crystal	space group	system	method	electronic heat capacity coefficient γ [mJ/(mol K²)]
Co2 Pt1	Cmcm	-3.6% uniaxial strain along [100]	PBEsol+DMFT	50.37